Simulation summary

r2SCAN gives Hf3Ti2Ge3 in P63/mcm, hexagonal a ⟨ε_2^inter⟩ (800–2500 nm) of 27. r2SCAN predicts that NdRhIn in P-62m, hexagonal has a real permittivity ε′ at 633 nm of 2.7 and an optical dielectric constant (imaginary part, 633 nm) of 17. r2SCAN+rVV10 with HSE06 band edges predicts that P on In's site in In2AsP in P-4m2 has an unpaired-electron count n_unp at a net charge of +2 of 0.00, an unpaired-electron count n_unp at a net charge of +1 of 1 and an unpaired-electron count n_unp at a net charge of 0 of 0.00. r2SCAN+rVV10 gives Ca2BiS in R-3m, rhombohedral a reflectivity (450 nm) of 21 %, a reflectivity (550 nm) of 33 %, a reflectivity (633 nm) of 49 % and a reflectivity (650 nm) of 50 %. PBEsol predicts that Na4TlI5 in Immm, orthorhombic has a volume of 34.7 Å^3/atom. r2SCAN predicts that MgSeO3 in Pnma has a ΔE(VB1–VB2) of 0.00 eV. r2SCAN predicts that the 119Sn Mössbauer spectrum of AgSn5 in Cmmm has a site-averaged isomer shift δ_IS (CaSnO3 or SnO2 reference) of 2.83 mm/s. r2SCAN gives ordered Na1.5Li0.5HfSe3 in C2/m, monoclinic a ΔE_hull of 0.0 meV atom⁻¹, an atomisation energy per atom of 4.26 eV/atom, a volumetric mass density of 5.48 g/cm^3 and a formation enthalpy with spin-orbit coupling of -1.536 eV/atom. HSE06 gives Cs2AgI3 in Pnma, orthorhombic a high-frequency relative permittivity of 3.27, an optical refractive index of 1.81, a double refraction of 0.026, a sub-bandgap reflectance of 0.083 and an electronic polarizability α_e of 27.8 Å³ per formula unit. r2SCAN with HSE06 band edges gives Va_O in ordered Ba0.875Sr0.125TiO3 in I4mm, tetragonal (8d: 0.25, 0, 0.87) (remark: further charges may be stable; By its imaginary polar vibration the perfect crystal would distort at 0 K, and these numbers are for the undistorted form) an unpaired-electron count n_unp at a net charge of +2 of 0.00 and an unpaired-electron count n_unp at a net charge of +1 of 1. HISS gives GeSi5C6 in P31m, trigonal a calculated smallest valence-to-conduction band gap at the same k-point of 3.701 eV. HSE06 with spin–orbit coupling gives electrons in AgZnPS4 in Pna21 a thermopower at 600 K for a doping level of 1e+18 cm⁻³ of -678 uV/K, a thermopower at 600 K for a doping level of 1e+19 cm⁻³ of -480 uV/K, a thermopower at 600 K for a doping level of 1e+20 cm⁻³ of -286 uV/K and a thermopower at 600 K for a doping level of 1e+21 cm⁻³ of -113 uV/K.